r2SCAN with HSE06 band edges gives N on O's site in CaB4O7 in Pmn21 (site 4b at 0.23 0.86 0.66, in the growth that favours it most) (remark: further charges may be stable) an E_f(q = 0, E_F = E_VBM) of 2.23 eV and an E_f(q = -1, E_F = E_VBM) of 4.73 eV.
r2SCAN+rVV10 with HSE06 band edges gives the Ga self-interstitial in Ga2InAs3 in Cc, no. 9 (growth conditions most conducive to defect formation) (remark: further charges may be stable) an E_f(q = +3, E_F = E_VBM) of 2.16 eV, an E_f(q = +2, E_F = E_VBM) of 1.96 eV, an E_f(q = +1, E_F = E_VBM) of 1.96 eV and an E_f(q = 0, E_F = E_VBM) of 2.96 eV.
r2SCAN with HSE06 band edges gives F on S's site in AgIn5S8 in F-43m (site 16e at 0.87 0.87 0.87, in the growth that favours it most) an E_f(q = +1, E_F = E_VBM) of -1.02 eV and an E_f(q = 0, E_F = E_VBM) of -0.09 eV.
r2SCAN+rVV10 with HSE06 band edges predicts that H in an interstitial position in Zn2TeSe in P-4m2, no. 115 (growth conditions most conducive to defect formation) has an E_f(q = +1, E_F = E_VBM) of 1.03 eV and an E_f(q = -1, E_F = E_VBM) of 3.29 eV.
r2SCAN with HSE06 band edges predicts that the Si self-interstitial in moganite (silica) in C2/c, no. 15 (growth conditions most conducive to defect formation) (remark: further charges may be stable) has an E_f(q = -2, E_F = E_VBM) of 17.49 eV.
r2SCAN with HSE06 band edges predicts that O vacancy in MgCd7O8 in P3m1 (site 1b at 1/3 2/3 0.89, in the growth that favours it most) (remark: further charges may be stable; Its formation energy is below zero at every Fermi level, so either the crystal takes up this defect in bulk, or a competing phase that would limit it isn't listed) has an E_f(q = +2, E_F = E_VBM) of -2.22 eV, an E_f(q = +1, E_F = E_VBM) of -1.05 eV and an E_f(q = 0, E_F = E_VBM) of -0.12 eV.
r2SCAN with HSE06 band edges predicts that a substitutional Mg impurity at the Cu site in CuSrAs in P63/mmc, no. 194 (growth conditions most conducive to defect formation) has an E_f(q = +1, E_F = E_VBM) of 1.03 eV and an E_f(q = 0, E_F = E_VBM) of 1.53 eV.
r2SCAN+rVV10 with HSE06 band edges predicts that an Ag-on-Mg antisite defect in InMg2AgSe4 in I-42m, no. 121 (growth conditions most conducive to defect formation) has an E_f(q = 0, E_F = E_VBM) of 0.66 eV and an E_f(q = -1, E_F = E_VBM) of 1.60 eV.
r2SCAN with HSE06 band edges gives Li on Mg's site in CaMgSi in Pnma (in the growth that favours it most) an E_f(q = 0, E_F = E_VBM) of 0.03 eV and an E_f(q = -1, E_F = E_VBM) of 0.04 eV.
r2SCAN with HSE06 band edges gives a substitutional N impurity at the O site in HgMg3O4 in Cmmm, no. 65 (4h position, fractional coordinates 0.22, 0, 0.5, at the chemical potentials of the compound's decomposition products) an E_f(q = -1, E_F = E_VBM) of 6.20 eV.
r2SCAN with HSE06 band edges gives a substitutional Fe impurity at the Sc site in ScCuSrS3 in Cmcm, no. 63 (growth conditions most conducive to defect formation) (remark: further charges may be stable) an E_f(q = 0, E_F = E_VBM) of 0.97 eV, an E_f(q = -1, E_F = E_VBM) of 1.83 eV and an E_f(q = -2, E_F = E_VBM) of 4.22 eV.
r2SCAN with HSE06 band edges gives the S self-interstitial in In2CuAgS4 in I-42m, no. 121 (growth conditions most conducive to defect formation) (remark: further charges may be stable) an E_f(q = 0, E_F = E_VBM) of 1.73 eV.
r2SCAN with HSE06 band edges gives a B vacancy defect in Ba2CaB2O6 in C2/m, no. 12 (growth conditions most conducive to defect formation) (remark: further charges may be stable) an E_f(q = +2, E_F = E_VBM) of 0.25 eV, an E_f(q = +1, E_F = E_VBM) of 0.82 eV, an E_f(q = 0, E_F = E_VBM) of 2.98 eV, an E_f(q = -1, E_F = E_VBM) of 5.12 eV, an E_f(q = -2, E_F = E_VBM) of 8.02 eV and an E_f(q = -3, E_F = E_VBM) of 10.90 eV.
r2SCAN with HSE06 band edges predicts that interstitial H in Ba2LaTaO6 in C2/m (in the growth that favours it most) has an E_f(q = +1, E_F = E_VBM) of -1.76 eV and an E_f(q = -1, E_F = E_VBM) of 5.84 eV.
r2SCAN with HSE06 band edges gives a La vacancy defect in AgLa2P2O in C2/m, no. 12 (Wyckoff position 4i (0.17, 0, 0.73), at the chemical potential limit that most favours the defect) (remark: further charges may be stable) an E_f(q = -3, E_F = E_VBM) of 3.32 eV.
r2SCAN with HSE06 band edges predicts that an O vacancy defect in Sr2BaO3 in Immm, no. 71 (2d position, fractional coordinates 0.5, 0, 0.5, optimal growth conditions for forming this defect) (remark: further charges may be stable) has an E_f(q = +2, E_F = E_VBM) of -4.48 eV and an E_f(q = +1, E_F = E_VBM) of -2.37 eV.
r2SCAN+rVV10 with HSE06 band edges predicts that Cl on S's site in Sr6SeS5 in C2/m (site 4g at 0 0.33 0, in the growth that favours it most) has an E_f(q = +1, E_F = E_VBM) of -3.13 eV and an E_f(q = 0, E_F = E_VBM) of 0.17 eV.
r2SCAN with HSE06 band edges gives Cu in an interstitial position in calcite-type magnesium carbonate (growth conditions most conducive to defect formation) (remark: further charges may be stable) an E_f(q = +1, E_F = E_VBM) of 0.68 eV, an E_f(q = 0, E_F = E_VBM) of 6.02 eV and an E_f(q = -1, E_F = E_VBM) of 11.71 eV.
r2SCAN with HSE06 band edges gives a Te vacancy defect in MgSr2TeO6 in C2/m, no. 12 (growth conditions most conducive to defect formation) an E_f(q = +4, E_F = E_VBM) of 2.11 eV, an E_f(q = +3, E_F = E_VBM) of 2.33 eV, an E_f(q = +2, E_F = E_VBM) of 3.38 eV, an E_f(q = +1, E_F = E_VBM) of 5.68 eV, an E_f(q = -1, E_F = E_VBM) of 9.98 eV and an E_f(q = -2, E_F = E_VBM) of 12.40 eV.
r2SCAN+rVV10 with HSE06 band edges predicts that a substitutional Ba impurity at the Sr site in rock-salt strontium telluride in Fm-3m, no. 225 (growth conditions most conducive to defect formation) has an E_f(q = 0, E_F = E_VBM) of 0.22 eV.
r2SCAN with HSE06 band edges predicts that C on Sb's site in Ca3SbBO3 in P63/mmc (in the growth that favours it most) has an E_f(q = +2, E_F = E_VBM) of 4.32 eV, an E_f(q = +1, E_F = E_VBM) of 4.34 eV, an E_f(q = 0, E_F = E_VBM) of 5.06 eV and an E_f(q = -1, E_F = E_VBM) of 6.39 eV.
r2SCAN with HSE06 band edges predicts that a substitutional P impurity at the N site in w-aluminum nitride (growth conditions most conducive to defect formation) has an E_f(q = +4, E_F = E_VBM) of 0.70 eV, an E_f(q = +3, E_F = E_VBM) of 0.66 eV, an E_f(q = +2, E_F = E_VBM) of 1.10 eV, an E_f(q = +1, E_F = E_VBM) of 1.60 eV, an E_f(q = 0, E_F = E_VBM) of 2.77 eV and an E_f(q = -1, E_F = E_VBM) of 8.61 eV.
r2SCAN with HSE06 band edges gives a substitutional Cl impurity at the O site in orthorhombic bismuth metasilicate in Cmc21, no. 36 (8b site (0.25, 0.49, 0.22), under growth conditions most favorable to the defect) (remark: further charges may be stable) an E_f(q = +1, E_F = E_VBM) of 0.27 eV and an E_f(q = 0, E_F = E_VBM) of 4.09 eV.
r2SCAN with HSE06 band edges predicts that a substitutional F impurity at the S site in ternary skutterudite Ge3Ir2S3 in R-3, no. 148 (18f position, fractional coordinates 0.03, 0.19, 0.83, synthesis conditions most favouring the defect) (remark: further charges may be stable) has an E_f(q = +1, E_F = E_VBM) of 1.09 eV, an E_f(q = 0, E_F = E_VBM) of 2.12 eV, an E_f(q = -1, E_F = E_VBM) of 2.94 eV and an E_f(q = -3, E_F = E_VBM) of 6.26 eV.